TaOI2Br in C2/m | r2SCAN+rVV10 | volume of the unit cell (Z = 4): 584.0 Å³
GaBPSb in R3m | rev-vdW-DF2 | unit cell volume (hexagonal axes): 224.3 Å³ | number of atoms in the cell: 12 | volume per atom: 18.69 Å³
Mn2Ir in I41/amd | r2SCAN meta-GGA | unit-cell volume: 330.5 Å³ | number of formula units Z: 8 | volume per atom: 13.77 Å³
ScSbO4 in Cmmm | WC | unit cell volume: 141.6 Å³ | number of formula units Z: 2
MnAg2Au6 in C2/m | r2SCAN meta-GGA | cell volume V (Z = 2): 310.0 Å³ | volume per atom: 17.22 Å³
Sc2Pt in Pnma | r2SCAN meta-GGA | volume of the unit cell: 244.0 Å³ | number of atoms in the cell: 12 | volume per atom: 20.33 Å³
Ca5Ga2Sn in I4/mcm | r2SCAN meta-GGA | cell volume: 957.4 Å³ | number of atoms in the cell: 32 | volume per atom: 29.92 Å³
HfSnTe4 in P2/m | rev-vdW-DF2 | cell volume V: 190.5 Å³ | number of atoms in the cell: 6 | volume per atom: 31.75 Å³
Cu2Mo2Te5 in R-3 | r2SCAN+rVV10 | cell volume V (hexagonal axes, 81 atoms): 2157 Å³
BaSrBiF in P4/nmm | SCAN+rVV10 | unit cell volume: 257.0 Å³ | number of formula units Z: 2
HfSSe in P6_3mc | DFT-LDA | volume of the conventional unit cell: 131.0 Å³ | number of atoms in the cell: 6
NbFe2Rh3 in P4/mmm | r2SCAN meta-GGA | unit-cell volume (24 atoms): 330.5 Å³
CaAlGeH in P3m1 | DFT (PBEsol) | cell volume V: 68.39 Å³ | number of formula units Z: 1
Co4CuAg in P4/mmm | EAM (force field) | cell volume V (Z = 1): 74.32 Å³
Ca2Pb in Pnma | r2SCAN+rVV10 | volume of the unit cell (Z = 4): 384.4 Å³
YInN2 in P4/mmm | PET-MAD-S 1.6 (machine-learned potential) | unit-cell volume: 54.97 Å³ | number of atoms in the cell: 4 | volume per atom: 13.74 Å³